Calculated properties

Crystal, Space group, System, Theory, Remark, Result
Ta₂VMn₃, "P4/mmm, No. 123", -, DFT (r2SCAN), -, intraband plasma frequency 4.34 eV; rms band velocity at the Fermi level 6.45 ×10⁵ m/s; interconnect figure of merit ρλ 17.2 ×10⁻¹⁶ Ω m²; plasma frequency along the direction where it is lowest 4.21 eV; maximum Drude plasma frequency 4.58 eV; best-axis ρλ 15.0 ×10⁻¹⁶ Ω m²
In (101) contact to tetragonal BaTiO₃ (100), -, -, r2SCAN+rVV10 with HSE06 band edges, this method failed a lab check: a barrier's change between two metals on one substrate, n-type barrier height 0.0954 eV; p-type barrier height 3.19 eV
Y₃CoSn, "P2₁/m, No. 11", -, DFT (r2SCAN), -, intraband plasma frequency 1.69 eV; rms band velocity at the Fermi level 2.54 ×10⁵ m/s; interconnect figure of merit ρλ 46.9 ×10⁻¹⁶ Ω m²; plasma frequency along the direction where it is lowest 1.36 eV; maximum Drude plasma frequency 2.16 eV; best-axis ρλ 30.3 ×10⁻¹⁶ Ω m²
MoO(SO₄), "P-1, No. 2", -, r2SCAN+U, -, energy above the ground-state hull 0.0 meV atom⁻¹; density 3.93 g/cm3
Sc₂GeP, "R-3m, No. 166", -, DFT (r2SCAN), -, intraband plasma frequency 4.21 eV; rms band velocity at the Fermi level 6.26 ×10⁵ m/s; interconnect figure of merit ρλ 17.6 ×10⁻¹⁶ Ω m²; plasma frequency along the direction where it is lowest 2.48 eV; maximum Drude plasma frequency 4.85 eV; best-axis ρλ 13.1 ×10⁻¹⁶ Ω m²
NaInZrBr₆, "P-31c, No. 163", -, r2SCAN+rVV10, -, Bader volume averaged over Na sites 9.4 Å³; Bader volume averaged over In sites 30.5 Å³; Bader volume averaged over Zr sites 12.8 Å³; Bader volume averaged over Br sites 40.3 Å³
K₃Cu₃P₂, "R-3m, No. 166", at p = 1 GPa, DD-PBE0, -, computed minimum direct band gap 2.174 eV
AlMoO(PO₄)₂, "P4/ncc, No. 130", -, r2SCAN+U and HSE06, -, high-frequency dielectric constant 2.81; ionic dielectric constant 2.87; refraction index 1.68; optical birefringence 0.055; optical reflectivity at photon energies below E_g 0.064; high-frequency polarizability α_∞ 15.2 Å³ per formula unit
Tl (0001) in contact with baddeleyite-structured HfO₂ (111), -, -, r2SCAN+rVV10, this method failed a lab check: a work of adhesion's change between two substrates, interfacial cleavage energy 0.470 J/m²; W_adh (upper limit 2 × metal surface energy) 0.467 J/m²; contact angle 90.3 deg
Cd₂ZnSe₂S, "Cmc2₁, No. 36", "F_Se, at the allowed chemical potentials that minimize its formation energy", r2SCAN+rVV10 with HSE06 band edges, -, charge-state +1 formation energy (E_F at the VB maximum) -0.20 eV; charge-state 0 formation energy (E_F at the VB maximum) 1.67 eV; charge-state -1 formation energy (E_F at the VB maximum) 3.04 eV
Tl₃Bi₂ScTe₆, "C2/m, No. 12", -, r2SCAN+rVV10, -, electron mass 9° off the [10−1] direction 0.19 m0; electron mass 14° off the [101] direction 0.47 m0; electron m* (∥ b) 0.64 m0
Mn₅GaSe₈, "F-43m, No. 216", at 300 kelvin, DFT (r2SCAN), -, phonon frequency at 50% of cumulative κ_lat (grain size 100 nm) 47 cm⁻¹; phonon frequency at 90% of cumulative κ_lat (grain size 100 nm) 108 cm⁻¹
C2/m As2Te3(001) on I41/amd GdVO4(100), -, -, r2SCAN+rVV10 with HSE06 band edges, 4f levels left out, VBO (As₂Te₃ relative to GdVO₄) 3.42 eV; CBO (As₂Te₃ relative to GdVO₄) -0.37 eV
Zr₂Si, "I4/mcm, No. 140", "Re_Si, dopant: Re, 25%", DFT (r2SCAN), -, DOS within ~0.4 eV of E_F 0.805 states/eV per atom
C₉H₁₀CoO₉, "P-1, No. 2", -, r2SCAN+U+rVV10, -, energy above the ground-state hull 111 meV atom⁻¹; density 2.01 g/cm3
ZrNi₅B₂, "Immm, No. 71", "(100) surface, slab thickness = 6.7 Å", DFT-LDA, -, WF 4.46 eV
HfNi6Sn, P4/mmm, -, DFT (PBEsol), -, min. optical phonon freq. at Γ (imag. as negative) 116.3 cm⁻¹; ab-plane electron-phonon resistivity at room temperature 17.48 μΩ·cm; 300 K lattice-scattering resistivity along c 19.61 μΩ·cm; e-ph coupling constant 0.083; electron mean free path λ (300 K) 18.86 nm
Cs₅F₄Cl, "C2/m, No. 12", -, PET-MAD-S 1.6 (machine-learned potential), -, min. optical phonon freq. at Γ (imag. as negative) 38.22 cm⁻¹
BaRh6Ga12, R-3m, -, DFT (r2SCAN), "metallic, and in good metals electrons carry most of the heat", bulk modulus divided by modulus of rigidity 2.36; speed of longitudinal sound waves 4.62 km s⁻¹; shear sound velocity 2.40 km s⁻¹; average acoustic velocity 2.69 km s⁻¹; θ_Debye 311 K; minimum lattice thermal conductivity κ_min 0.79 W/m·K
Rb₂HgPdCl₆, "I4/mmm, No. 139", -, r2SCAN+rVV10, -, m_n* parallel to the (001) plane 2.1 m0; conduction-band effective mass along c 0.25 m0
Cs₃Tl₃SrI₈, "R-3m, No. 166", -, r2SCAN+rVV10, -, formation energy per atom -1.36 eV per atom
SrMgFe(PO₄)₂, "P-1, No. 2", -, r2SCAN+U, without LO-TO splitting, highest optical phonon frequency at Γ 1146 cm⁻¹
AgAlSnS₄, "Imma, No. 74", negative charge carriers (e⁻), r2SCAN with spin–orbit coupling, "The undoped crystal's own electrons and holes change the coefficient by 10 μV/K or more up to 10¹⁸ per cm³ at 900 K, and the second set's often at heavier doping and lower temperature too. Those values hang on the gap, and on giving electrons and holes the same relaxation time. r2SCAN usually makes a gap too narrow. HSE06 gives these bands a gap of 1.41 eV", (PF/τ)_max (300 K) 4.3 ×10¹⁰ W/(m K² s); (PF/τ)_max (600 K) 15 ×10¹⁰ W/(m K² s); (PF/τ)_max (900 K) 28 ×10¹⁰ W/(m K² s)
PdAuF₄, "C2/c, No. 15", -, DFT (r2SCAN), -, net magnetic moment μ 0.00 μB per atom
Na₄WO₂N₂, "P-1, No. 2", -, DFT (r2SCAN), -, volume 15.0 Å³/atom
TiPdZn, "I4mm, No. 107", -, DFT (r2SCAN), -, real part of the dielectric constant at a wavelength of 633 nm 0.98; imaginary permittivity ε″ at 633 nm 20
Zr₂Se₃, "C2/m, No. 12", -, DFT (r2SCAN), -, imaginary part of the interband dielectric function at 3 eV 4.2; imaginary part of the interband dielectric function at 5 eV 8.6
Ag₂InCl₅, "Cm, No. 8", -, r2SCAN+rVV10, -, m_e* (DOS) 0.44 m0; conduction band effective density of states N_c at room temperature 7.2e+18 per cm³; energy difference between the first and second conduction bands 1.04 eV; m_h 2.3 m0; hole density-of-states effective mass 3.1 m0; effective density of states at the valence band edge at room temperature 1.4e+20 per cm³
Y₂RuPt₃Al₄, "P-4m2, No. 115", -, DFT (r2SCAN), -, "CIELAB lightness 79; colour parameter a* 1; CIELAB yellow-blue coordinate b* 1; CIE 1976 a,b chroma 1"
Ca₂GaSn, "Amm2, No. 38", -, DFT (r2SCAN), -, volume-normalised absorption cross-section of a small spherical particle in water over 400–700 nm 15 μm²/μm³; volume-normalised absorption cross-section of a small spherical particle in water over 700–1350 nm 5.0 μm²/μm³
AuScS2, C2/m, -, DFT (r2SCAN), -, m_e* (DOS) 0.77 m0; conduction band effective density of states N_c at room temperature 1.7e+19 per cm³; energy difference between the first and second conduction bands 0.99 eV; m_h 0.65 m0; hole density-of-states effective mass 1.5 m0; effective density of states at the valence band edge at room temperature 4.5e+19 per cm³
ordered Cd₀.₅Zn₀.₅Se, "I-42d, No. 122", -, r2SCAN+rVV10, -, square root of the per-axis mean-square displacement (MSD) of Cd at 298 K 0.133 Å; square root of the per-axis mean-square displacement (MSD) of Zn at 298 K 0.122 Å; square root of the per-axis mean-square displacement (MSD) of Se at 298 K 0.110 Å